DFT results

With DFT-HSE06, we obtain for Pb₄SSe₂Te (P2/m) a unit cell volume of 240.1 Å³ and a number of formula units Z of 1.
With PET-OMat-S (machine-learned potential), we obtain for ordered AgAsS₁.₅Se₁.₅ (Cm) a unit cell volume (20 atoms) of 486.9 Å³.
Calculations on BPH₃F₅ (R3) with r2SCAN+D4 yield a unit cell volume (hexagonal axes, 30 atoms) of 319.5 Å³ and a volume per atom of 10.65 Å³.
With r2SCAN+SOC, we obtain for Ti5NbCu6 (Immm) a unit cell volume of 343.0 Å³, a number of formula units Z of 2 and a volume per atom of 14.29 Å³.
Calculations on Sn₄SrSe₃S₂ (Immm) with PET-OMAD-S (machine-learned potential) yield a unit cell volume of 521.2 Å³ and a number of formula units Z of 2.
With rVV10, we obtain for AuAl6Si2 (P-62m) a unit cell volume of 155.2 Å³, a number of formula units Z of 1 and a volume per atom of 17.24 Å³.
With DFT-HSE06, we obtain for lanthanum yttrium oxide (LaYO₃) (R3̄) a unit cell volume (hexagonal axes, 30 atoms) of 478.8 Å³.
Calculations on inverse Heusler Mn2RuSi (F-43m) with DFT-PBEsol (remark: doubtful) yield a unit cell volume of 186.9 Å³ and a number of atoms in the cell of 16.